PBEsol+DMFT predicts that B₄CrLu (Cmmm) has a maximum long-time d-shell magnetic moment in the paramagnetic phase of 0.210 Bohr magnetons, an instantaneous d-shell moment (maximum over sites) of 1.893 Bohr magnetons and a mass enhancement m*/m of 1.222.

PBEsol+DMFT gives chromium phosphide (Cmcm) a maximum long-time d-shell magnetic moment in the paramagnetic phase of 0.341 Bohr magnetons, an instantaneous d-shell moment (maximum over sites) of 1.920 Bohr magnetons and a mass enhancement m*/m of 1.346.

PBEsol+DMFT predicts that MnO₃Pb (R3̄) has a maximum long-time d-shell magnetic moment in the paramagnetic phase of 2.930 Bohr magnetons and an instantaneous d-shell moment (maximum over sites) of 3.127 Bohr magnetons.

PBEsol+DMFT gives BaFeN₃ (C2/m) a maximum long-time d-shell magnetic moment in the paramagnetic phase of 0.759 Bohr magnetons, an instantaneous d-shell moment (maximum over sites) of 1.970 Bohr magnetons and a mass enhancement m*/m of 1.903.

PBEsol+DMFT predicts that BaCaTaNbO6 (F-43m) (+3% uniaxial strain along [001]) has a maximum long-time d-shell magnetic moment in the paramagnetic phase of 0.364 Bohr magnetons, an instantaneous d-shell moment (maximum over sites) of 1.576 Bohr magnetons and a mass enhancement m*/m of 1.277.

PBEsol+DMFT gives MoSe₆SnZr (P3m1) a maximum long-time d-shell magnetic moment in the paramagnetic phase of 0.634 Bohr magnetons, an instantaneous d-shell moment (maximum over sites) of 1.998 Bohr magnetons and a mass enhancement m*/m of 1.499.

PBEsol+DMFT gives ordered Mn₂Ga₀.₅Al₀.₅ (Cmmm) a maximum long-time d-shell magnetic moment in the paramagnetic phase of 0.445 Bohr magnetons, an instantaneous d-shell moment (maximum over sites) of 2.040 Bohr magnetons and a mass enhancement m*/m of 1.548.

PBEsol+DMFT gives copper(II) sulfide (Fm3̄m) a maximum long-time d-shell magnetic moment in the paramagnetic phase of 0.023 Bohr magnetons, an instantaneous d-shell moment (maximum over sites) of 0.532 Bohr magnetons and a mass enhancement m*/m of 1.028.